Calculated properties

According to r2SCAN+rVV10, CaCd3Br8 (R-3m) has a Cd 4d orbital occupancy per atom of 10, a mean energy of the filled cadmium 4d states measured from the valence band edge of -6.93 eV, a Br 4p orbital occupancy per atom of 5.6 and a mean energy of the filled bromine 4p states measured from the valence band edge of -1.29 eV.

At the r²SCAN level, AsPO5 (P212121) shows an As 4s orbital occupancy per atom of 0.6, a mean energy of the filled arsenic 4s states measured from the valence band edge of -11.09 eV, an As 4p orbital occupancy per atom of 1.2, a mean energy of the filled arsenic 4p states measured from the valence band edge of -7.20 eV, a P 3p orbital occupancy per atom of 1.1 and a mean energy of the filled phosphorus 3p states measured from the valence band edge of -5.88 eV.

At the r2SCAN+rVV10 level, C30H15IN9 (P1) shows a C 2p orbital occupancy per atom of 2.6, a mean energy of the filled carbon 2p states measured from the valence band edge of -5.84 eV, a H 1s orbital occupancy per atom of 0.6, a mean energy of the filled hydrogen 1s states measured from the valence band edge of -6.65 eV, a N 2p orbital occupancy per atom of 3.4 and a mean energy of the filled nitrogen 2p states measured from the valence band edge of -4.39 eV.

At the r²SCAN level, Ta₂WMn (Pmma, no. 51) shows a Ta 5d orbital occupancy per atom of 4.0, a Ta 5d-band center vs. EF (occupied states) of -2.48 eV, a W 5d orbital occupancy per atom of 5.0, a W 5d-band center vs. EF (occupied states) of -2.28 eV, a Mn 3d orbital occupancy per atom of 5.9 and a Mn 3d-band center vs. EF (occupied states) of -1.70 eV.

At the r²SCAN level, CuAu₂GeSe₄ (I-4, no. 82) shows a Ge 4p orbital occupancy per atom of 2.2, a Se 4p orbital occupancy per atom of 4.5 and a Se 4p-band center vs. EF (occupied states) of -3.64 eV.

At the r²SCAN level, ScIrB₄ (Pbam, no. 55) shows a Sc 3d orbital occupancy per atom of 1.8, a Sc 3d-band center vs. EF (occupied states) of -3.94 eV, an Ir 5d orbital occupancy per atom of 7.6, an Ir 5d-band center vs. EF (occupied states) of -4.66 eV, a B 2p orbital occupancy per atom of 2.6 and a B 2p-band center vs. EF (occupied states) of -5.67 eV.

According to r²SCAN, Ba₃AuIn (Fmmm, no. 69) has an In 5p orbital occupancy per atom of 3.1 and an In 5p-band center vs. EF (occupied states) of -1.00 eV.

According to r²SCAN, Ba3In2Al3 (P63/mmc) has a Ba 5p orbital occupancy per atom of 5.9, a Ba 5p-band center vs. EF (occupied states) of -14.07 eV, an In 5s orbital occupancy per atom of 1.4, an In 5s-band center vs. EF (occupied states) of -5.09 eV, an In 5p orbital occupancy per atom of 2.8 and an In 5p-band center vs. EF (occupied states) of -1.67 eV.

According to r²SCAN, Li₂AgNpO₆ (C2/m, no. 12) has an Ag 4d orbital occupancy per atom of 9.0, a mean energy of the filled silver 4d states measured from the valence band edge of -4.08 eV, a Np 6d orbital occupancy per atom of 1.8, a mean energy of the filled neptunium 6d states measured from the valence band edge of -3.67 eV, a Np 5f orbital occupancy per atom of 3.5 and a mean energy of the filled neptunium 5f states measured from the valence band edge of -2.36 eV.

At the r2SCAN+rVV10 level, BaYInBr₆ (P-31c, no. 163) shows a Br 4p orbital occupancy per atom of 5.5 and a mean energy of the filled bromine 4p states measured from the valence band edge of -2.38 eV.

At the r2SCAN+rVV10 level, Bi₂Se₃ (C2/m, no. 12) shows a Bi 6s orbital occupancy per atom of 2.0, a mean energy of the filled bismuth 6s states measured from the valence band edge of -10.20 eV, a Bi 6p orbital occupancy per atom of 2.4, a Se 4p orbital occupancy per atom of 4.5 and a mean energy of the filled selenium 4p states measured from the valence band edge of -2.05 eV.

According to r2SCAN+rVV10, C₁₀H₁₀BCl₃CuF₄N₂S₂ (P-1, no. 2) has a Cl 3p orbital occupancy per atom of 5.6, a mean energy of the filled chlorine 3p states measured from the valence band edge of -2.01 eV, a F 2p orbital occupancy per atom of 5.6 and a mean energy of the filled fluorine 2p states measured from the valence band edge of -4.73 eV.

At the r²SCAN level, AcRuOsSi₂ (I-4m2, no. 119) shows an Ac 6d orbital occupancy per atom of 2.2, an Ac 6d-band center vs. EF (occupied states) of -3.24 eV, an Ac 5f orbital occupancy per atom of 0.5, an Ac 5f-band center vs. EF (occupied states) of -3.30 eV, a Ru 4d orbital occupancy per atom of 7.5 and a Ru 4d-band center vs. EF (occupied states) of -2.45 eV.

According to r²SCAN, Co₂ZnAl₃ (P4/mmm, no. 123) has a Co 3d orbital occupancy per atom of 8.1, a Co 3d-band center vs. EF (occupied states) of -2.07 eV, a Zn 3d orbital occupancy per atom of 9.9, a Zn 3d-band center vs. EF (occupied states) of -8.36 eV, an Al 3p orbital occupancy per atom of 2.5 and an Al 3p-band center vs. EF (occupied states) of -4.55 eV.

According to r2SCAN+rVV10, K₂P (R-3m, no. 166) has a K 3p orbital occupancy per atom of 6.0, a mean energy of the filled potassium 3p states measured from the valence band edge of -15.30 eV, a P 3p orbital occupancy per atom of 4.4 and a mean energy of the filled phosphorus 3p states measured from the valence band edge of -1.72 eV.

At the r²SCAN level, ScHfIrPd (F-43m, no. 216) shows a Pd 4d orbital occupancy per atom of 9.2 and a Pd 4d-band center vs. EF (occupied states) of -3.99 eV.